Calculations on positive charge carriers (holes) in MgBi2O4 (space group C2/m, #12) with HSE06+SOC yield a Seebeck coefficient at 900 K and a carrier concentration of 1e+18 cm⁻³ of 780 μV/K, a Seebeck coefficient at 900 K and a carrier concentration of 1e+19 cm⁻³ of 582 μV/K, a Seebeck coefficient at 900 K and a carrier concentration of 1e+20 cm⁻³ of 385 μV/K and a Seebeck coefficient at 900 K and a carrier concentration of 1e+21 cm⁻³ of 200 μV/K.

Calculations on conduction-band electrons in AgNa3S2 (space group Ibam, #72) with HSE06+SOC yield a Seebeck coefficient at 900 K and a carrier concentration of 1e+18 cm⁻³ of -519 μV/K, a Seebeck coefficient at 900 K and a carrier concentration of 1e+19 cm⁻³ of -323 μV/K and a Seebeck coefficient at 900 K and a carrier concentration of 1e+20 cm⁻³ of -144 μV/K.

Calculations on conduction-band electrons in Hg2CdO6S (space group P-1, #2) with HSE06+SOC yield a Seebeck coefficient at 900 K and a carrier concentration of 1e+18 cm⁻³ of -548 μV/K, a Seebeck coefficient at 900 K and a carrier concentration of 1e+19 cm⁻³ of -351 μV/K and a Seebeck coefficient at 900 K and a carrier concentration of 1e+20 cm⁻³ of -167 μV/K.

Calculations on positive charge carriers (holes) in PtRb2C2 (space group P-3m1, #164) with HSE06+SOC yield a Seebeck coefficient at 900 K and a carrier concentration of 1e+18 cm⁻³ of 741 μV/K, a Seebeck coefficient at 900 K and a carrier concentration of 1e+19 cm⁻³ of 545 μV/K, a Seebeck coefficient at 900 K and a carrier concentration of 1e+20 cm⁻³ of 346 μV/K and a Seebeck coefficient at 900 K and a carrier concentration of 1e+21 cm⁻³ of 139 μV/K.

Calculations on positive charge carriers (holes) in Sr3Ge2B6O16 (space group P-1, #2) with HSE06+SOC (remark: The holes are so heavy that they may hop rather than move in bands, which the calculation assumes) yield a Seebeck coefficient at 900 K and a carrier concentration of 1e+18 cm⁻³ of 829 μV/K, a Seebeck coefficient at 900 K and a carrier concentration of 1e+19 cm⁻³ of 631 μV/K, a Seebeck coefficient at 900 K and a carrier concentration of 1e+20 cm⁻³ of 432 μV/K and a Seebeck coefficient at 900 K and a carrier concentration of 1e+21 cm⁻³ of 234 μV/K.